{"compound": "PdPtSb₂", "space_group": "P-3m1", "method": "DFT-r2SCAN", "unit-cell volume [Å³]": 83.24, "number of atoms in the cell": 4}
{"compound": "PSeCl", "space_group": "R3m", "method": "r2SCAN+D3(BJ)", "unit-cell volume (hexagonal axes, Z = 3) [Å³]": 199.2}
{"compound": "Y3PdIn2", "space_group": "P-3m1", "method": "DFT-PBEsol", "unit-cell volume (Z = 1) [Å³]": 144.6, "volume per atom [Å³]": 24.11}
{"compound": "Nd₃AcCu₄O₁₂", "space_group": "Im-3", "method": "DFT-r2SCAN", "unit-cell volume [Å³]": 454.8, "number of formula units Z": 2, "volume per atom [Å³]": 11.37}